First-principles data

| crystal | space group | case | functional | remark | result |
|---|---|---|---|---|---|
| Ba3Co(CN)3 | P63/m, No. 176 | mobile holes (h⁺) | r2SCAN+SOC | The undoped crystal's own electrons and holes change the coefficient by 10 μV/K or more up to 10¹⁸ per cm³ at 600 K and up to 10¹⁹ at 900 K, and the second set's often at heavier doping and lower temperature too. Those values hang on the gap, and on giving electrons and holes the same relaxation time. r2SCAN usually makes a gap too narrow. HSE06 gives these bands a gap of 1.18 eV | S at carrier concentration 1e+18 cm⁻³ and T = 300 K 680 μV K⁻¹; S at carrier concentration 1e+19 cm⁻³ and T = 300 K 481 μV K⁻¹; S at carrier concentration 1e+20 cm⁻³ and T = 300 K 284 μV K⁻¹; S at carrier concentration 1e+21 cm⁻³ and T = 300 K 92 μV K⁻¹ |
| Ba2InSbS5 | Cmc21, No. 36 | mobile holes (h⁺) | HSE06+SOC | - | S at carrier concentration 1e+18 cm⁻³ and T = 300 K 545 μV K⁻¹; S at carrier concentration 1e+19 cm⁻³ and T = 300 K 349 μV K⁻¹; S at carrier concentration 1e+20 cm⁻³ and T = 300 K 169 μV K⁻¹; S at carrier concentration 1e+21 cm⁻³ and T = 300 K 36 μV K⁻¹ |
| Ba2MgGa2P4 | C2/m, No. 12 | mobile holes (h⁺) | HSE06+SOC | - | S at carrier concentration 1e+18 cm⁻³ and T = 300 K 617 μV K⁻¹; S at carrier concentration 1e+19 cm⁻³ and T = 300 K 419 μV K⁻¹; S at carrier concentration 1e+20 cm⁻³ and T = 300 K 223 μV K⁻¹; S at carrier concentration 1e+21 cm⁻³ and T = 300 K 55 μV K⁻¹ |
| Li3SmBi2 | P-3m1, No. 164 | mobile holes (h⁺) | DFT-HSE06 | - | S at carrier concentration 1e+18 cm⁻³ and T = 300 K 4 μV K⁻¹; S at carrier concentration 1e+19 cm⁻³ and T = 300 K 52 μV K⁻¹; S at carrier concentration 1e+20 cm⁻³ and T = 300 K 42 μV K⁻¹ |
| C16H16CdN6O8 | P-1 | holes | r2SCAN+SOC | The holes are so heavy that they may hop rather than move in bands, which the calculation assumes | S at carrier concentration 1e+18 cm⁻³ and T = 300 K 706 μV K⁻¹; S at carrier concentration 1e+19 cm⁻³ and T = 300 K 508 μV K⁻¹; S at carrier concentration 1e+20 cm⁻³ and T = 300 K 310 μV K⁻¹; S at carrier concentration 1e+21 cm⁻³ and T = 300 K 118 μV K⁻¹ |
| wurtz-stannite Li2CdSiS4 | - | CB electrons | HSE06+SOC | - | S at carrier concentration 1e+18 cm⁻³ and T = 300 K -348 μV K⁻¹; S at carrier concentration 1e+19 cm⁻³ and T = 300 K -164 μV K⁻¹; S at carrier concentration 1e+20 cm⁻³ and T = 300 K -47 μV K⁻¹ |
| tetragonal Ru2Si3 | - | mobile holes (h⁺) | r2SCAN+SOC | The undoped crystal's own electrons and holes change the coefficient by 10 μV/K or more up to 10¹⁸ per cm³ at 600 K and up to 10¹⁹ at 900 K, and the second set's often at heavier doping and lower temperature too. Those values hang on the gap, and on giving electrons and holes the same relaxation time. HSE06 gives these bands a gap of 0.87 eV | S at carrier concentration 1e+18 cm⁻³ and T = 300 K 398 μV K⁻¹; S at carrier concentration 1e+19 cm⁻³ and T = 300 K 208 μV K⁻¹; S at carrier concentration 1e+20 cm⁻³ and T = 300 K 70 μV K⁻¹; S at carrier concentration 1e+21 cm⁻³ and T = 300 K 44 μV K⁻¹ |
| half-Heusler LiAlGe | - | mobile holes (h⁺) | HSE06+SOC | - | S at carrier concentration 1e+18 cm⁻³ and T = 300 K 420 μV K⁻¹; S at carrier concentration 1e+19 cm⁻³ and T = 300 K 236 μV K⁻¹; S at carrier concentration 1e+20 cm⁻³ and T = 300 K 102 μV K⁻¹; S at carrier concentration 1e+21 cm⁻³ and T = 300 K 29 μV K⁻¹ |
| Li2CdGeO4 | Pmn21 | holes | HSE06+SOC | - | S at carrier concentration 1e+18 cm⁻³ and T = 300 K 729 μV K⁻¹; S at carrier concentration 1e+19 cm⁻³ and T = 300 K 531 μV K⁻¹; S at carrier concentration 1e+20 cm⁻³ and T = 300 K 335 μV K⁻¹; S at carrier concentration 1e+21 cm⁻³ and T = 300 K 161 μV K⁻¹ |
| SrTi(PO4)2 | C2/c, No. 15 | CB electrons | HSE06+SOC | - | S at carrier concentration 1e+18 cm⁻³ and T = 300 K -749 μV K⁻¹; S at carrier concentration 1e+19 cm⁻³ and T = 300 K -550 μV K⁻¹; S at carrier concentration 1e+20 cm⁻³ and T = 300 K -352 μV K⁻¹; S at carrier concentration 1e+21 cm⁻³ and T = 300 K -152 μV K⁻¹ |
| Zr2SbP | P63/mmc, No. 194 | CB electrons | HSE06+SOC | - | S at carrier concentration 1e+18 cm⁻³ and T = 300 K -23 μV K⁻¹; S at carrier concentration 1e+19 cm⁻³ and T = 300 K -23 μV K⁻¹; S at carrier concentration 1e+20 cm⁻³ and T = 300 K -22 μV K⁻¹; S at carrier concentration 1e+21 cm⁻³ and T = 300 K -14 μV K⁻¹ |
| BaAu2SnS4 | C2221, No. 20 | CB electrons | HSE06+SOC | - | S at carrier concentration 1e+18 cm⁻³ and T = 300 K -374 μV K⁻¹; S at carrier concentration 1e+19 cm⁻³ and T = 300 K -187 μV K⁻¹; S at carrier concentration 1e+20 cm⁻³ and T = 300 K -56 μV K⁻¹; S at carrier concentration 1e+21 cm⁻³ and T = 300 K -22 μV K⁻¹ |
| CaTiTeO6 | P312 | holes | r2SCAN+SOC | The holes are so heavy that they may hop rather than move in bands, which the calculation assumes | S at carrier concentration 1e+18 cm⁻³ and T = 300 K 788 μV K⁻¹; S at carrier concentration 1e+19 cm⁻³ and T = 300 K 590 μV K⁻¹; S at carrier concentration 1e+20 cm⁻³ and T = 300 K 392 μV K⁻¹; S at carrier concentration 1e+21 cm⁻³ and T = 300 K 195 μV K⁻¹ |
| Sr(OH)Cl·4H2O | P-1, No. 2 | CB electrons | r2SCAN+SOC | - | S at carrier concentration 1e+18 cm⁻³ and T = 300 K -408 μV K⁻¹; S at carrier concentration 1e+19 cm⁻³ and T = 300 K -217 μV K⁻¹; S at carrier concentration 1e+20 cm⁻³ and T = 300 K -71 μV K⁻¹ |
| PrBi | Fm-3m, No. 225 | mobile holes (h⁺) | DFT-HSE06 | - | S at carrier concentration 1e+18 cm⁻³ and T = 300 K -4 μV K⁻¹; S at carrier concentration 1e+19 cm⁻³ and T = 300 K -3 μV K⁻¹; S at carrier concentration 1e+20 cm⁻³ and T = 300 K -3 μV K⁻¹; S at carrier concentration 1e+21 cm⁻³ and T = 300 K 7 μV K⁻¹ |
| ScAl3C3 | P63/mmc, No. 194 | mobile holes (h⁺) | r2SCAN+SOC | The undoped crystal's own electrons and holes change the coefficient by 10 μV/K or more up to 10¹⁹ per cm³ at 600 K and up to 10²⁰ at 900 K, and the second set's often at heavier doping and lower temperature too. Those values, of which some even have their sign reversed, hang on the gap, and on giving electrons and holes the same relaxation time. r2SCAN usually makes a gap too narrow. HSE06 gives these bands a gap of 0.74 eV | S at carrier concentration 1e+18 cm⁻³ and T = 300 K 409 μV K⁻¹; S at carrier concentration 1e+19 cm⁻³ and T = 300 K 223 μV K⁻¹; S at carrier concentration 1e+20 cm⁻³ and T = 300 K 75 μV K⁻¹ |